Calculated properties

N8 Sn3 Ti3 (P-6) was studied in PET-OMAD-S (machine-learned potential), where its volume of the conventional unit cell (14 atoms) equals 211.2 Å³.